{"formula": "EuMg3SiN4", "sg": "I41/a", "xc": "r2SCAN+U", "average spin moment per Eu atom including induced moments [μ_B]": 6.99}
{"formula": "RbCoTc2O8", "sg": "P-3, No. 147", "xc": "r2SCAN meta-GGA", "average spin moment per Co atom including induced moments [μ_B]": 1.99}